* vacancy-ordered double perovskite cesium titanium iodide: r²SCAN+rVV10 ΔHf -1.33 eV per atom
* IrCo₃La₄Ge₄ (#121): r²SCAN ΔHf -0.66 eV per atom
* Al₂ZnPt₉ (#123): r²SCAN ΔHf -0.60 eV per atom
* Al₂C (#194): PBEsol ΔHf -0.02 eV per atom
* SnBePAs (#24): PBEsol ΔHf -0.19 eV per atom
* PuZn2 (Fd-3m): PBEsol ΔHf -0.27 eV per atom
* FeCo3Pt (P21/m): PET-OMat-S (machine-learned potential) ΔHf -0.05 eV per atom
* MoPaBaO₆ (#163): r²SCAN ΔHf -3.04 eV per atom
* AlZnZr₂ (#65): HSE06 (remark: doubtful: it includes the strain energy of another functional's geometry) ΔHf -0.37 eV per atom
* InKSe₂ (#15): rev-vdW-DF2 ΔHf -0.90 eV per atom
* La₂CaO₄ (#227): SCAN ΔHf -3.50 eV per atom
* ZnHf₃ (#123): r²SCAN ΔHf -0.12 eV per atom